First-principles data

PBEsol predicts that B4P3As (space group #121) (-3% [001] uniaxial strain, lateral dimensions fixed) (remark: without LO-TO splitting) has a highest zone-center phonon frequency of 832 cm-1.

PET-OMAD-S (machine-learned potential) gives Ga5Sb2AsS3 (space group #25) (remark: without LO-TO splitting) a highest zone-center phonon frequency of 402 cm-1.

r²SCAN gives CsCdBi (space group #129) (strained +5.4% in shear between [100] and [001]) (remark: without LO-TO splitting) a highest zone-center phonon frequency of 121 cm-1.

r²SCAN predicts that La2MgO2Se2 (space group P-4m2) (remark: without LO-TO splitting) has a highest zone-center phonon frequency of 482 cm-1.

r²SCAN gives CaAu2F8 (space group P4/mcc) (remark: without LO-TO splitting) a highest zone-center phonon frequency of 644 cm-1.

SevenNet-l3i5 (machine-learned potential) predicts that Ti2GaN (space group #160) (remark: without LO-TO splitting) has a highest zone-center phonon frequency of 488 cm-1.

PBEsol gives Mn3FeHg2Al2 (space group #69) (remark: without LO-TO splitting) a highest zone-center phonon frequency of 313 cm-1.

HSE06 gives YCuGa5 (space group #123) (remark: without LO-TO splitting) a highest zone-center phonon frequency of 220 cm-1.

r²SCAN gives Pb4GeSn3 (space group #38) ((010) in-plane biaxial strain of -2.4%) (remark: without LO-TO splitting) a highest zone-center phonon frequency of 193 cm-1.

HSE06 predicts that LaTi2Ga2 (space group #139) (remark: doubtful; without LO-TO splitting) has a highest zone-center phonon frequency of 225 cm-1.

MACE-MPA-0 (machine-learned potential) predicts that V2WFe (space group #225) (remark: without LO-TO splitting) has a highest zone-center phonon frequency of 234 cm-1.

MACE-MPA-0 (machine-learned potential) predicts that Y4Hg3Zn (space group #123) (external pressure of 8 GPa) (remark: without LO-TO splitting) has a highest zone-center phonon frequency of 158 cm-1.

PET-OMAD-S (machine-learned potential) gives Be3ZnTe4 (space group #215) (remark: without LO-TO splitting) a highest zone-center phonon frequency of 506 cm-1.

PBEsol gives Hg5SSe2Te2 (space group R3m) (remark: without LO-TO splitting) a highest zone-center phonon frequency of 244 cm-1.

r2SCAN+rVV10 predicts that SrCaAuAs (space group #216) (remark: without LO-TO splitting) has a highest zone-center phonon frequency of 163 cm-1.

PBEsol gives Ti2Ru3AgAl2 (space group #123) (remark: without LO-TO splitting) a highest zone-center phonon frequency of 394 cm-1.